Simulation summary

Within spin-polarised G₀W₀@HSE06 (with PBEsol+U's spin-orbit coupling added), Fe3O4 in Imma, No. 74 is found to have an exchange splitting of the conduction band minimum from G0W0 on top of HSE06 including spin-orbit coupling of 0.96 eV and a HSE06+G0W0+SOC energy of the lowest empty d level relative to the conduction band minimum of 0.00 eV.